Calculated properties

* Pd3AuZn4 [P4/mmm]: r2SCAN CIE L* 83, redness (a*) 4, color parameter b* 14, CIELAB chroma 14
* ScMgAg [Pnma]: r2SCAN imaginary part of the interband dielectric function at 0.5 eV 96, imaginary part of the interband dielectric function at 0.75 eV 63, imaginary part of the interband dielectric function at 1 eV 46, imaginary part of the interband dielectric function at 1.25 eV 32, imaginary part of the interband dielectric function at 1.5 eV 21, imaginary part of the interband dielectric function at 2 eV 10
* RbC4N5 [P2_1/c], p-type carriers: HSE06+SOC (remark: The holes are so heavy that they may hop rather than move in bands, which the calculation assumes) Seebeck coefficient S at T = 900 K and doping concentration 1e+18 cm⁻³ 793 μV/K, Seebeck coefficient S at T = 900 K and doping concentration 1e+19 cm⁻³ 594 μV/K, Seebeck coefficient S at T = 900 K and doping concentration 1e+20 cm⁻³ 396 μV/K, Seebeck coefficient S at T = 900 K and doping concentration 1e+21 cm⁻³ 193 μV/K
* SrPtIrO6 [P312], at 300 K: r2SCAN phonon frequency at which cumulative κ_lat reaches 50% of the total 67 1/cm, phonon frequency at which cumulative κ_lat reaches 90% of the total 156 1/cm
* Ca2AuSb [Fm-3m], V_Ca, in the growth that favours it most: r2SCAN+rVV10 with HSE06 band edges formation energy E_f of the defect with charge 0 for a Fermi level at the top of the valence band 0.67 eV, formation energy E_f of the defect with charge -1 for a Fermi level at the top of the valence band 0.67 eV, formation energy E_f of the defect with charge -2 for a Fermi level at the top of the valence band 0.67 eV
* Sr2Ag [Pnnm]: HISS density of states within about 0.2 eV of the Fermi energy 0.649 states/eV per atom, modulus of rigidity (Hill average) 7.23 GPa, Young's modulus E in the Hill approximation 18.95 GPa, polycrystalline Poisson's ratio ν (Hill average) 0.310, longitudinal wave velocity of the polycrystalline aggregate 2.762 km s⁻¹, shear sound speed (polycrystalline) 1.449 km s⁻¹
* ZrTe3 [Cmcm]: r2SCAN+rVV10 real dielectric function ε1(633 nm) 4.7, imaginary part of the relative permittivity at 633 nm 8.2
* Ru(10-10)/ML ZrS2: r2SCAN+rVV10 with HSE06 band edges (remark: the sheet didn't stay whole; this method failed a lab check: a barrier's change between two contacts, against spectra) Schottky barrier height for electrons 0.733 eV, Schottky barrier height for holes 1.253 eV